ScAlN2 (P2/m)
functional: DFT (PBEsol)
unit cell volume: 117.5 Å³
number of formula units Z: 3
volume per atom: 9.794 Å³

As3 In7 Sb4 (Cm)
functional: PET-OMAD-S (machine-learned potential)
unit-cell volume: 888.3 Å³
number of atoms in the cell: 28

Nd1 Pd1 Tl1 (P-62m)
functional: DFT (r2SCAN)
unit cell volume: 212.0 Å³
number of atoms in the cell: 9

As1 Br1 Mg2 (R3m)
functional: PET-OMat-S+D3(BJ) (machine-learned potential)
cell volume (hexagonal axes): 334.8 Å³
number of atoms in the cell: 12